Calculated properties

## NiYC2 (100) surface (Amm2), terminated by a half-occupied layer of Y, with NiC2 beneath
r2SCAN results
specific surface energy: 1.98 J m⁻²

## Fm-3m Cu(111) on F-43m BAs(111)A, fit 2
r2SCAN+rVV10 with HSE06 band edges results
remark: this method failed a lab check: a barrier's change between two metals on one substrate
φ_Bn: 1.09 eV
φ_Bp: 0.660 eV

## AuLa2LiO2Se2 (P-4m2), +2.4% biaxial strain in the (001) plane
MACE-MPA-0 (machine-learned potential) results
E(ε) − E(0): 8.061 meV atom⁻¹
mean in-plane stress σ_∥ (positive = tensile): 2.696 GPa

## SnTaFe2 (Fm-3m)
r2SCAN results
net magnetic moment μ: 0.00 Bohr magnetons per atom

## Mg3Si2O5(OH)4 (P31m), electrons
r2SCAN+SOC results
maximum PF/τ at 300 K: 3.0 ×10¹⁰ W/(m K² s)
maximum PF/τ at 600 K: 8.2 ×10¹⁰ W/(m K² s)
maximum PF/τ at 900 K: 15 ×10¹⁰ W/(m K² s)

## GeSe2O6 (P21/c), O vacancy, site 4e at 0.28 0.16 0.98, in the growth that favours it most
r2SCAN with HSE06 band edges results
formation energy with the Fermi level at midgap: 1.96 eV

## CsCl-type CsI (Pm-3m)
SCAN results
a: 4.589 angstrom
experimental value: a = 4.57 Å (CsCl type, 298 K)

## Sr2LuWO6 (C2/m)
HSE06 results
computed bandgap energy: 0.00 eV